We ran r²SCAN on RbLiCdO2 (C2/m) and found that its unit-cell volume (Z = 4) is 324.6 Å³. When ZrTa2TiSi4 (Pmm2) is calculated with MACE-MPA-0 (machine-learned potential), the cell volume is 128.2 Å³, the number of atoms in the cell is 8 and the volume per atom is 16.02 Å³. When Li2ZnCdAs2 (P-4m2) is calculated with PET-MAD-S 1.6 (machine-learned potential), the unit-cell volume is 113.0 Å³ and the number of formula units Z is 1. When Al4PAs3 (Amm2) is calculated with PBE, the cell volume is 370.3 Å³, the number of formula units Z is 2 and the volume per atom is 23.15 Å³. We ran r²SCAN on La7Rh6 (P6_3/m) and found that its unit cell volume (Z = 2) is 695.8 Å³. We ran r2SCAN+rVV10 on PdAuSi (P-62m) and found that its unit-cell volume is 136.8 Å³ and its number of atoms in the cell is 9. We ran r2SCAN+SOC on Nb3GaN (Cmcm) and found that its volume of the unit cell (20 atoms) is 290.3 Å³. When diantimony triselenide (Sb2Se3) (C2/m) is calculated with PET-OMat-S+D3(BJ) (machine-learned potential), the unit cell volume is 264.6 Å³ and the number of formula units Z is 2. When Ir8CoRu (P4/m) is calculated with SCAN+rVV10, the unit-cell volume is 131.8 Å³ and the number of atoms in the cell is 10. When TiNiCuCd (P4mm) is calculated with PBE, the unit cell volume is 60.22 Å³ and the number of atoms in the cell is 4. We ran PET-OMAD-S (machine-learned potential) on Al3P2As (Pmn2_1) and found that its volume of the conventional unit cell is 254.8 Å³ and its number of formula units Z is 2. When TmCo2B2C (I4/mmm) is calculated with PET-OMat-S (machine-learned potential), the unit-cell volume is 126.7 Å³ and the number of formula units Z is 2. We ran r²SCAN on Ti6SiSn2 (P-62m) and found that its unit cell volume (9 atoms) is 160.9 Å³ and its volume per atom is 17.88 Å³. We ran PBE+D3 on Ga4AsPSb2 (Pm) (remark: doubtful: the cell isn't fully relaxed) and found that its unit-cell volume is 204.7 Å³ and its number of formula units Z is 1. We ran SevenNet-l3i5 (machine-learned potential) on ScAl4Sb5 (I-4) and found that its unit cell volume is 627.7 Å³, its number of atoms in the cell is 20 and its volume per atom is 31.38 Å³. We ran HSEsol on Ag2Pb2BrCl5 (Cm) and found that its unit-cell volume (20 atoms) is 642.3 Å³.